Calculated properties

When Ta2BN (space group Cmcm) is calculated with Eliashberg theory (on r²SCAN's linear response, with PBEsol's spin-orbit correction), the Sommerfeld coefficient γ (r2SCAN, SOC-corrected where applicable) is 3.86 mJ/(mol K²), the anisotropic Eliashberg T_c (r2SCAN, with any spin-orbit correction) is 7.6 K, the EPC constant λ is 0.57, the superconducting critical temperature T_c from the isotropic Eliashberg equations is 2.6 K, the r2SCAN pairing gap variation over the Fermi surface, with spin-orbit correction if any is 176 % and the defect-free London length λ_L calculated with r2SCAN, including the spin-orbit correction if any is 52 nm.